Computed values

We ran r2SCAN on Y$_{2}$ScInN$_{4}$ (Cmmm) ((001) biaxial strain, ε = +2.4%) and found that its longest distance from N to its first shell of neighbours is 2.571 Å and its strain normal to the (001) plane is -1.106 %.